DFT results

BiScSe3 in P2_1/m, No. 11 | r²SCAN with spin–orbit coupling (remark: The undoped crystal's own electrons and holes change the coefficient by 10 μV/K or more up to 10¹⁸ per cm³ at 600 K and up to 10¹⁹ at 900 K, and the second set's often at heavier doping and lower temperature too. Those values hang on the gap, and on giving electrons and holes the same relaxation time. r2SCAN usually makes a gap too narrow. HSE06 gives these bands a gap of 0.84 eV) | intrinsic conductivity per unit relaxation time (σ/τ) at T = 300 K 1e-05 ×10¹⁸ per Ω m s | intrinsic conductivity per unit relaxation time (σ/τ) at T = 600 K 0.012 ×10¹⁸ per Ω m s | intrinsic conductivity per unit relaxation time (σ/τ) at T = 900 K 0.15 ×10¹⁸ per Ω m s
AgInGeTe4 in I-4, No. 82 | r²SCAN with spin–orbit coupling (remark: The undoped crystal's own electrons and holes change the coefficient by 10 μV/K or more up to 10¹⁸ per cm³ at 900 K, and the second set's often at heavier doping and lower temperature too. Those values hang on the gap, and on giving electrons and holes the same relaxation time. r2SCAN usually makes a gap too narrow. HSE06 gives these bands a gap of 1.10 eV) | a-axis electrical conductivity per relaxation time σ/τ of the undoped material at 600 K 0.0033 ×10¹⁸ per Ω m s | a-axis electrical conductivity per relaxation time σ/τ of the undoped material at 900 K 0.073 ×10¹⁸ per Ω m s | intrinsic σ/τ along c at 600 K 0.0038 ×10¹⁸ per Ω m s | intrinsic σ/τ along c at 900 K 0.081 ×10¹⁸ per Ω m s
Ru2ZrSi in Fm-3m, No. 225 | r²SCAN with spin–orbit coupling (remark: The undoped crystal's own electrons and holes change the coefficient by 10 μV/K or more up to 10¹⁹ per cm³ at 600 K and up to 10¹⁹ at 900 K, and the second set's often at heavier doping and lower temperature too. Those values hang on the gap, and on giving electrons and holes the same relaxation time. HSE06 gives these bands a gap of 0.89 eV) | intrinsic conductivity per unit relaxation time (σ/τ) at T = 300 K 0.0043 ×10¹⁸ per Ω m s | intrinsic conductivity per unit relaxation time (σ/τ) at T = 600 K 0.40 ×10¹⁸ per Ω m s | intrinsic conductivity per unit relaxation time (σ/τ) at T = 900 K 2.3 ×10¹⁸ per Ω m s
Tl2PbZrSe4 in C2/c, No. 15 | HSE06 with spin–orbit coupling | intrinsic conductivity per unit relaxation time (σ/τ) at T = 600 K 0.00088 ×10¹⁸ per Ω m s | intrinsic conductivity per unit relaxation time (σ/τ) at T = 900 K 0.022 ×10¹⁸ per Ω m s
Sr2WN3 in P-1, No. 2 | r²SCAN with spin–orbit coupling (remark: The undoped crystal's own electrons and holes change the coefficient by 10 μV/K or more up to 10¹⁹ per cm³ at 900 K, and the second set's often at heavier doping and lower temperature too. Those values, of which some even have their sign reversed, hang on the gap, and on giving electrons and holes the same relaxation time. r2SCAN usually makes a gap too narrow. HSE06 gives these bands a gap of 1.71 eV) | intrinsic conductivity per unit relaxation time (σ/τ) along the best-conducting principal axis at T = 600 K 0.00025 ×10¹⁸ per Ω m s | intrinsic conductivity per unit relaxation time (σ/τ) along the best-conducting principal axis at T = 900 K 0.017 ×10¹⁸ per Ω m s | undoped σ/τ along the second-best conducting axis at 600 K 0.00022 ×10¹⁸ per Ω m s | undoped σ/τ along the second-best conducting axis at 900 K 0.014 ×10¹⁸ per Ω m s | relaxation-time-normalized conductivity at 600 K (undoped, third-highest principal value) 0.00017 ×10¹⁸ per Ω m s | relaxation-time-normalized conductivity at 900 K (undoped, third-highest principal value) 0.012 ×10¹⁸ per Ω m s
TaFeP in Pnma | r²SCAN with spin–orbit coupling (remark: The undoped crystal's own electrons and holes change the coefficient by 10 μV/K or more up to 10²¹ per cm³ at 300 K, up to 10²¹ at 600 K and up to 10²¹ at 900 K, and the second set's often at heavier doping and lower temperature too. Those values, of which some even have their sign reversed, hang on the overlap, and on giving electrons and holes the same relaxation time. r2SCAN can close a real gap. HSE06 gives these bands no gap) | intrinsic σ/τ along c at 300 K 62 ×10¹⁸ per Ω m s | intrinsic σ/τ along c at 600 K 61 ×10¹⁸ per Ω m s | intrinsic σ/τ along c at 900 K 61 ×10¹⁸ per Ω m s
Ge3As2P in C2/m | HSE06 with spin–orbit coupling | intrinsic conductivity per unit relaxation time (σ/τ) along the best-conducting principal axis at T = 600 K 0.00089 ×10¹⁸ per Ω m s | intrinsic conductivity per unit relaxation time (σ/τ) along the best-conducting principal axis at T = 900 K 0.039 ×10¹⁸ per Ω m s | undoped σ/τ along the second-best conducting axis at 600 K 0.00057 ×10¹⁸ per Ω m s | undoped σ/τ along the second-best conducting axis at 900 K 0.028 ×10¹⁸ per Ω m s | relaxation-time-normalized conductivity at 600 K (undoped, third-highest principal value) 0.00041 ×10¹⁸ per Ω m s | relaxation-time-normalized conductivity at 900 K (undoped, third-highest principal value) 0.017 ×10¹⁸ per Ω m s
ordered Ba1.5Sr0.5Sn in Ibam, No. 72 | r²SCAN with spin–orbit coupling (remark: The undoped crystal's own electrons and holes change the coefficient by 10 μV/K or more up to 10¹⁸ per cm³ at 300 K, up to 10¹⁹ at 600 K and up to 10²⁰ at 900 K, and the second set's often at heavier doping and lower temperature too. Those values hang on the gap, and on giving electrons and holes the same relaxation time. r2SCAN usually makes a gap too narrow) | intrinsic conductivity per unit relaxation time (σ/τ) at T = 300 K 0.051 ×10¹⁸ per Ω m s | intrinsic conductivity per unit relaxation time (σ/τ) at T = 600 K 0.61 ×10¹⁸ per Ω m s | intrinsic conductivity per unit relaxation time (σ/τ) at T = 900 K 2.1 ×10¹⁸ per Ω m s